Computed values

Cs2SrPb2Se4 in C2/m, (010) surface, 8.6 Å film; DFT-r2SCAN; surface ionization energy: 4.37 eV
FeK3O3 in #12, (001) surface, terminated by half a layer of K over K, from the bulk band edges; DFT-HSE06 (remark: The ionisation energy lies outside the usual range, so it may be wrong); surface ionization energy: 2.35 eV
Ba2La(CO3)3F in P21/m, (013) surface, ending in F over 4 O, from the bulk band edges; DFT-HSE06; surface ionization energy: 7.17 eV
BiTaO4 (bismuth tantalate) in #52, (100) surface, terminated by 2 O over TaO2, from the bulk band edges; DFT-HSE06; surface ionization energy: 7.10 eV
NpP4S12 in #88, (100) surface, terminated by PS over S, from the bulk band edges; DFT-r2SCAN; surface ionization energy: 6.63 eV
Ag3CsTe2 in #12, (001) surface; r²SCAN+rVV10; surface ionization energy: 2.35 eV
BaNiF4 (barium nickel fluoride) in #36, (110) surface, terminated by F over Ni, from the bulk band edges; DFT-HSE06; surface ionization energy: 7.72 eV
As2SeS2 in #14, (110) surface, terminated by As over Se, from the bulk band edges; r²SCAN+rVV10; surface ionization energy: 5.48 eV
SmGeO in #166, (01-15) surface; DFT-r2SCAN (remark: 4f levels left out); surface ionization energy: 3.99 eV
CoNa3O3 in #2, (100) surface, terminated by Na over Na and 2 O, from the bulk band edges; r²SCAN+U; surface ionization energy: 3.00 eV
YZrSe3 in P21/m, (010) surface, 3.8 Å film; v2-sregTM; surface ionization energy: 4.39 eV
Cs4RbSiBiAs2 in #11, (10-1) surface; DFT-r2SCAN; surface ionization energy: 1.70 eV